First-principles data

Within DFT-r2SCAN, Ca₂HfO₄ (Pbam) (temperature: 300 K) is found to have a median speed (heat carriers along the worst direction) of 2.3 km/s and a median lifetime (heat carriers along the worst direction) of 14 ps.

Within DFT-r2SCAN, Rh₅Zn₄Ga (P4/mmm) is found to have a formation energy of -0.5 eV per atom.

Within r2SCAN+rVV10, K₂MnCr₂Se₆ (C2/m) is found to have an electron density of states mass of 1.5 m_e, an effective density of conduction states at 300 K of 4.7e+19 per cm³, a distance to the next conduction band of its spin of 0.14 eV, a distance to the conduction bottom of the other spin of 0.73 eV, a hole mass of 1.6 m_e and a hole density of states mass of 2.2 m_e.

A Si-on-N antisite defect (Si_N) in spinel Si₃N₄ was studied in r2SCAN with HSE06 band edges, where its emission width at 300 K (hole capture at charge -1) equals 0.61 eV.

V₄Mo₃Fe (P4/mmm) was studied in DFT-r2SCAN, where its plasma frequency equals 4.78 eV, its rms Fermi velocity equals 4.56 ×10⁵ m/s, its resistivity times mean free path equals 10.7 ×10⁻¹⁶ Ω m², its lowest plasma frequency equals 3.11 eV, its highest plasma frequency equals 5.43 eV and its resistivity times mean free path along best axis equals 8.46 ×10⁻¹⁶ Ω m².

RbNa₂PuI₆ (R3) was studied in r2SCAN+rVV10, where its formation energy equals -1.5 eV per atom.

An Os atom occupying a Hf site (Os_Hf) in melt-quenched amorphous Hf₀.₃₃₃₃O₀.₆₆₆₇ (mean across sites) was studied in DFT-HSE06 (remark: this method missed its lab check; a learned potential made the glass), where its vertical level above valence band (charge +2 to +1) equals 2.89 eV, its vertical level below conduction band (charge +2 to +1) equals 2.73 eV, its vertical level above valence band (charge +1 to +2) equals 0.40 eV, its vertical level below conduction band (charge +1 to +2) equals 5.21 eV, its vertical level above valence band (charge +1 to 0) equals 3.67 eV and its vertical level below conduction band (charge +1 to 0) equals 1.95 eV.

Mg on Na's site in Na3BP2 (P21/c) (site 4e at 0.26 0.71 0.18) was studied in r2SCAN with HSE06 band edges (remark: further charges may be stable), where its unpaired electrons (charge +1) equals 0.00 and its unpaired electrons (charge 0) equals 1.

C₂₂H₁₈Ag₄N₄O₈ (P-1) was studied in r2SCAN+rVV10, where its energy above hull equals 245 meV/atom, its cohesive energy equals 5.01 eV/atom and its density equals 2.78 g/cm³.

Within r2SCAN+rVV10, Si(100) covered by Na₂HgO₂(001) is found to have a work of separation of 1.83 J/m², a shortest distance across of 1.59 Å and an interface dipole of -1.03 eV.

Within DFT (LDA), Co4Mn2GaSi (P4/mmm) (1 + 1 superlattice) is found to have a magnetic moment of 1.1 μB per atom.

A Ba vacancy defect (Vac_Ba) in Ba₂CaBi₂ (Cmc2₁) (4a site (0, 0.04, 0), most favorable growth conditions for the defect) was studied in r2SCAN+rVV10 with HSE06 band edges, where its formation energy with Fermi level at valence band top (charge -2) equals 3.55 eV.

Within DFT-r2SCAN, MoRu₆Ga₅ (Immm) is found to have a unscreened plasma energy of free electrons of 3.66 eV, a least unscreened plasma energy over polarisations of 2.74 eV, a lowest plasmon of 21.76 eV, a sunlight absorbed by an opaque piece of 45 %, a daylight through a 10 nm film of 18 % and a width of hyperbolic range of 0.00 eV.

Within HSE06 + SOC, electrons in Ba2CaGa2As4 (C2/m) is found to have a highest power factor over relaxation time (300 K) of 10 ×10¹⁰ W/(m K² s), a highest power factor over relaxation time (600 K) of 26 ×10¹⁰ W/(m K² s) and a highest power factor over relaxation time (900 K) of 37 ×10¹⁰ W/(m K² s).

GaO (Imm2) was studied in DFT-HSE06, where its calculated least direct gap equals 2.95 eV.

Within r2SCAN+rVV10, the (110) CuGaTeSe surface (Cc) (terminated by Cu over Te, from the bulk band edges) is found to have a surface ionization energy of 4.7 eV.